First-principles data

crystal & space group & theory & result \\
\hline
WSi3O8 & C2/m & PET-OMat-S (machine-learned potential) & volume of the conventional unit cell (24 atoms) 216.7 Å³ \\
AuO$_2$Rb$_5$Te & P4/mmm, no. 123 & SevenNet-l3i5 (machine-learned potential) & cell volume V (Z = 1) 313.3 Å³; volume per atom 34.81 Å³ \\
KO$_3$Ti & P4mm, no. 99 & GGA-PBEsol & unit cell volume (Z = 1) 73.31 Å³ \\
Ca$_5$P$_8$ & C2/m, no. 12 & r²SCAN & cell volume 585.0 Å³; number of formula units Z 2 \\
O$_2$TeZn$_3$ & Cc, no. 9 & r²SCAN+rVV10 & unit cell volume 379.0 Å³; number of atoms in the cell 24; volume per atom 15.79 Å³ \\
C$_2$Zr$_3$ & Immm, no. 71 & HSE & volume of the unit cell 155.2 Å³; number of atoms in the cell 10 \\
CuNi & P$\bar{6}$m2, no. 187 & LDA & conventional cell volume 20.77 Å³; number of formula units Z 1 \\
Al$_3$Co$_3$Nb$_2$ & P4mm, no. 99 & GGA-PBEsol & volume of the unit cell (Z = 1) 108.0 Å³ \\
AuCaSnZn$_2$ & I4mm, no. 107 & r²SCAN & volume of the unit cell (10 atoms) 214.2 Å³; volume per atom 21.42 Å³ \\
body-centered cubic Nb & - & GGA-PBE & unit cell volume 36.58 Å³; number of atoms in the cell 2 \\
BF$_7$S & Pnma, no. 62 & r²SCAN+rVV10 & cell volume V (36 atoms) 443.2 Å³; volume per atom 12.31 Å³ \\
ordered Mg$_{0.25}$Zn$_{0.75}$Te & P$\bar{4}$3m, no. 215 & GGA-PBE & volume of the unit cell 245.9 Å³; number of atoms in the cell 8; volume per atom 30.74 Å³ \\
GeO$_4$Si & P2$_1$/c, no. 14 & GGA-PBE & unit-cell volume 98.99 Å³; number of formula units Z 2 \\
HfSe$_6$Zr$_2$ & R$\bar{3}$, no. 148 & PET-OMat-S+D3(BJ) (machine-learned potential) & volume of the conventional unit cell (hexagonal axes, 27 atoms) 657.4 Å³ \\
Ir5GaAl4 & P4/mmm & PET-OMat-S (machine-learned potential) & volume of the unit cell 138.2 Å³; number of formula units Z 1; volume per atom 13.82 Å³ \\
zinc-blende InSb & F$\bar{4}$3m, no. 216 & PBE+D4 & conventional cell volume (Z = 4) 279.8 Å³ \\
CdMgSe$_3$Zn & Imm2, no. 44 & HSE & cell volume V 313.2 Å³; number of atoms in the cell 12; volume per atom 26.10 Å³ \\
Li5Zn4Pb & C2 & r²SCAN & unit cell volume (40 atoms) 623.2 Å³ \\
C$_{18}$H$_{28}$Br$_2$O$_2$ & P$\bar{1}$, no. 2 & r²SCAN+rVV10 & volume of the conventional unit cell (50 atoms) 450.0 Å³ \\
As$_3$GaIn$_2$ & Imm2, no. 44 & SevenNet-l3i5 (machine-learned potential) & volume of the unit cell (Z = 2) 331.7 Å³ \\
CaCuSb & P6$_3$/mmc, no. 194 & GGA-PBE & cell volume V 142.4 Å³; number of atoms in the cell 6 \\
IN$_3$Rb$_2$ & P4/mbm, no. 127 & r²SCAN & volume of the unit cell 318.3 Å³; number of formula units Z 2 \\
CdBeS2 & I-42d & r²SCAN & unit cell volume 304.6 Å³; number of formula units Z 4; volume per atom 19.04 Å³ \\
InAl2N3 & Cmc21 & PET-OMat-S (machine-learned potential) & unit cell volume (24 atoms) 292.8 Å³; volume per atom 12.20 Å³ \\